First-principles data

With harmonic phonons (r²SCAN, with PBEsol+U's Born charges), we obtain for VLi2HO2 (space group P-3m1) a zero-point vibrational energy (ZPVE) from the r2SCAN meta-GGA of 83.9 meV/atom, a maximum phonon energy ħω_max (r²SCAN) of 1129 cm^-1, an ω_min at cell-doubling q-points (r2SCAN, negative if imaginary) of 63 cm^-1, a high-to-low edge ratio of the lowest-lying vibrational band gap at the r2SCAN level (1 if no gap opens) of 1, a one-dimensional root-mean-square displacement of hydrogen at 0 K from r2SCAN of 0.140 angstrom and a centroid of the r2SCAN partial phonon DOS of H of 889 cm^-1.